Computed values

According to r²SCAN with HSE06 band edges, the Mn_Ti defect in Ti3O3N2 in Cm (2a (0.73, 0, 0.89)) (remark: further charges may be stable) has a luminescence band width at 300 K for capture of an electron by the defect with charge +1 of 0.57 eV.
According to r²SCAN+rVV10 with HSE06 band edges, the Ge_P defect in Ba3Sn2P4 in P2_1/c (4e site (0.47, 0.07, 0.28)) has a luminescence band width at 300 K for capture of an electron by the defect with charge 0 of 0.23 eV.
At the DD-RSH-CAM level, the Ru_W defect in 2H-WSe2 shows a luminescence band width at 300 K for capture of an electron by the defect with charge +1 of 0.21 eV.
At the r²SCAN with HSE06 band edges level, the F_O defect in tetragonal zircon BiVO4 (remark: further charges may be stable) shows an emission bandwidth at 300 K for hole capture by a center of charge 0 of 0.72 eV.